r2SCAN meta-GGA predicts that Au2Al with zinc occupying 5 out of 16 gold sites and gallium occupying 2 out of 8 aluminum sites (remark: it fails the test of stability) has an excess volume relative to the pure elements of -1.60 %, a heat of formation (ΔH_form) of -0.249 eV/atom and an energy with respect to the most stable combination of other phases of 0.068 eV/atom.

PBEsol+DMFT predicts that Mo7Ir (Fm-3m) has an electronic specific-heat coefficient γ of 25.472 mJ/(mol K²).

r2SCAN meta-GGA predicts that Sr9In3N2 (P-3m1) has an energy above the convex hull of 0.0 meV/atom, an atomization energy per atom of 2.94 eV atom⁻¹, a DOS at E_F of 0.12 per eV per atom, a band-structure Sommerfeld coefficient γ_band of 4.1 mJ/(mol K²) and a crystallographic density D_x of 4.19 g/cc.

r2SCAN meta-GGA predicts that Mg3Ni4Ge4 (Immm) has an energy above the convex hull of 59 meV/atom, an atomization energy per atom of 3.86 eV atom⁻¹, a DOS at E_F of 0.40 per eV per atom, a band-structure Sommerfeld coefficient γ_band of 10.3 mJ/(mol K²) and a crystallographic density D_x of 6.12 g/cc.

r2SCAN meta-GGA predicts that Sc2ZrGa6 (P6/mmm) has an energy above the convex hull of 41 meV/atom, an atomization energy per atom of 4.01 eV atom⁻¹, a DOS at E_F of 0.31 per eV per atom, a band-structure Sommerfeld coefficient γ_band of 6.48 mJ/(mol K²) and a crystallographic density D_x of 6.33 g/cc.

PBEsol+DMFT predicts that InTi2N MAX phase (-0.8% biaxial strain in the (10-10) plane) has an electronic specific-heat coefficient γ of 7.684 mJ/(mol K²).

PBEsol+DMFT gives PtRuP (F-43m) an electronic specific-heat coefficient γ of 2.577 mJ/(mol K²).

PBEsol+DMFT predicts that GaCo3Mg2 (R-3m) (+1% biaxial strain in the (0001) plane) has an electronic specific-heat coefficient γ of 97.98 mJ/(mol K²).

r2SCAN meta-GGA predicts that Sn2BaGe2 (I4/mmm) has an energy above the convex hull of 161 meV/atom, an atomization energy per atom of 3.52 eV atom⁻¹, a DOS at E_F of 0.35 per eV per atom, a band-structure Sommerfeld coefficient γ_band of 4.15 mJ/(mol K²), a crystallographic density D_x of 6.04 g/cc and a ΔE_f with SOC of -0.256 eV atom⁻¹.

r²SCAN+DMFT at 600 K with a fixed double counting predicts that TiNbAs (Pnma) has a DMFT magnetic-ion character of the band-edge states (lesser of the two edge values, 0 if there is no gap or a broad band defines it) of 0.00 % and an electronic heat capacity coefficient by DMFT of 4.35 mJ/(mol K²).

PET-OMAD-S (machine-learned potential) predicts that WTa2N3 (R32) has a mean coefficient of linear thermal expansion at T = 300 K of 5.417 10⁻⁶/K, a Grüneisen parameter at 300 K of 1.770, a C_P(T = 300 K) of 117.48 J/(mol K) and a S(298.15 K) of 115.08 J/(mol K).

r2SCAN meta-GGA gives Al3Dy2Ge4 (Cmce) an energy above the convex hull of 55 meV/atom, a DOS at E_F of 0.23 per eV per atom, a band-structure Sommerfeld coefficient γ_band of 4.86 mJ/(mol K²) and a crystallographic density D_x of 6.73 g/cc.